Calculated properties

Task: estimate the r²SCAN result for SrRuGa (P4/nmm).
Answer: interband imaginary permittivity ε″ at 3 eV 11 and interband imaginary permittivity ε″ at 5 eV 4.7

Task: estimate the r²SCAN result for CuGa2PtTi2 (P-6m2, No. 187).
Answer: interband imaginary permittivity ε″ at 3 eV 12 and interband imaginary permittivity ε″ at 5 eV 13

Q: What does r²SCAN give for Au2Mg5 (C2/c, No. 15)?
A: The interband imaginary permittivity ε″ at 3 eV is 5.6 and the interband imaginary permittivity ε″ at 5 eV is 2.0.

Task: estimate the r²SCAN result for Ca2SiZn5 (Cmcm, No. 63).
Answer: interband imaginary permittivity ε″ at 0.5 eV 83, interband imaginary permittivity ε″ at 0.75 eV 58, interband imaginary permittivity ε″ at 1 eV 44, interband imaginary permittivity ε″ at 1.25 eV 27, interband imaginary permittivity ε″ at 1.5 eV 18 and interband imaginary permittivity ε″ at 2 eV 16

Task: estimate the r²SCAN result for HfNb6Ta (Amm2, No. 38).
Answer: interband imaginary permittivity ε″ at 0.5 eV 153, interband imaginary permittivity ε″ at 0.75 eV 61, interband imaginary permittivity ε″ at 1 eV 27, interband imaginary permittivity ε″ at 1.25 eV 20, interband imaginary permittivity ε″ at 1.5 eV 17 and interband imaginary permittivity ε″ at 2 eV 12

Q: What does r²SCAN give for AgBPt2 (R-3m, No. 166)?
A: The interband imaginary permittivity ε″ at 0.5 eV is 13, the interband imaginary permittivity ε″ at 0.75 eV is 26, the interband imaginary permittivity ε″ at 1 eV is 41, the interband imaginary permittivity ε″ at 1.25 eV is 30, the interband imaginary permittivity ε″ at 1.5 eV is 26 and the interband imaginary permittivity ε″ at 2 eV is 14.

Task: estimate the r²SCAN result for Fe5RuTi6 (Immm, No. 71).
Answer: interband imaginary permittivity ε″ at 3 eV 31 and interband imaginary permittivity ε″ at 5 eV 11

Q: What does r²SCAN give for CS2Y3 (C2/m, No. 12)?
A: The interband imaginary permittivity ε″ at 3 eV is 4.8 and the interband imaginary permittivity ε″ at 5 eV is 6.0.